Computed values

CoTa₂ (I4/mcm) was studied in r2SCAN, where its volume of the conventional unit cell equals 183.6 Å³ and its number of formula units Z equals 4.